DFT results

Within r²SCAN+rVV10 with HSE06 band edges, the point defect V_Te in AgBiSnTe3 in P21/m, #11 (site 2e at 0.73 0.25 0.98, in the growth that favours it most) (remark: further charges may be stable; By its imaginary polar vibration the perfect crystal would distort at 0 K, and these numbers are for the undistorted form) is found to have a defect formation energy at the valence band maximum (q = +2) of 0.12 eV and a defect formation energy at the valence band maximum (q = 0) of 1.19 eV.

The point defect S_Ge in K3Ge(OH)S3·H2O in P-1, #2 (in equilibrium with the phases into which the crystal would decompose) was studied in r²SCAN with HSE06 band edges (remark: further charges may be stable), where its defect formation energy at the valence band maximum (q = +2) equals 0.43 eV, its defect formation energy at the valence band maximum (q = +1) equals 2.23 eV, its defect formation energy at the valence band maximum (q = 0) equals 3.51 eV, its defect formation energy at the valence band maximum (q = -1) equals 6.42 eV and its defect formation energy at the valence band maximum (q = -2) equals 9.18 eV.

N on S's site in W2MoSe2S4 in P-6m2 (site 2h at 1/3 2/3 0.41, in the growth that favours it most) was studied in r²SCAN+rVV10 with HSE06 band edges, where its defect formation energy at the valence band maximum (q = 0) equals 1.52 eV and its defect formation energy at the valence band maximum (q = -1) equals 1.86 eV.

Within r²SCAN with HSE06 band edges, the point defect O_i in Ga4TiO8 in C2/m, #12 (in the growth that favours it most) is found to have a defect formation energy at the valence band maximum (q = +4) of 0.41 eV, a defect formation energy at the valence band maximum (q = +3) of 0.35 eV, a defect formation energy at the valence band maximum (q = +2) of 0.29 eV, a defect formation energy at the valence band maximum (q = +1) of 1.51 eV, a defect formation energy at the valence band maximum (q = 0) of 3.05 eV and a defect formation energy at the valence band maximum (q = -1) of 5.76 eV.

Within r²SCAN with HSE06 band edges, the point defect V_U in Li4UO5 in I4/m, #87 (in the growth that favours it most) is found to have a defect formation energy at the valence band maximum (q = -4) of 16.69 eV, a defect formation energy at the valence band maximum (q = -5) of 19.97 eV and a defect formation energy at the valence band maximum (q = -6) of 23.69 eV.

Within r²SCAN with HSE06 band edges, the point defect Li_Cd in Cu2CdSiTe2S2 in Fmm2, #42 (in the growth that favours it most) is found to have a defect formation energy at the valence band maximum (q = 0) of 0.39 eV and a defect formation energy at the valence band maximum (q = -1) of 0.44 eV.

The point defect O_F in Te2O3F2 in P-1, #2 (site 2i at 0.18 0.46 0.71, in the growth that favours it most) was studied in r²SCAN+rVV10 with HSE06 band edges (remark: further charges may be stable), where its defect formation energy at the valence band maximum (q = -1) equals 2.85 eV.

Within r²SCAN with HSE06 band edges, the point defect Al_Be in ZnBe3Te4 in P-43m, #215 (in the growth that favours it most) is found to have a defect formation energy at the valence band maximum (q = +1) of -0.75 eV and a defect formation energy at the valence band maximum (q = -1) of 4.11 eV.